r2SCAN+rVV10 with HSE06 band edges run on ZnSe(110) (F-43m)/PbZrO3(100) (Pbam), fit 3 finished: hole barrier from ZnSe into PbZrO3 = 0.0564 eV, electron barrier from PbZrO3 into ZnSe = -1.14 eV
r2SCAN meta-GGA run on F6HfRa (R-3m) finished: average volume per atom = 16.2 Å3/atom
r2SCAN meta-GGA run on Al4Ge2La2Pd (I4/mmm) finished: electric field gradient Vzz at Ge = 1.46 ×10²¹ V/m², asymmetry parameter of the electric field gradient at Ge = 0.00, modulus of the germanium nuclear quadrupole coupling e²Qq/h = 6.90 MHz, Ge NQR frequency ν_NQR (highest line) = 1.15 MHz
MACE-MPA-0 (machine-learned potential) run on CoNi4Pd2 (R3m) (remark: without LO-TO splitting) finished: highest-frequency Γ mode without LO–TO splitting = 267 cm⁻¹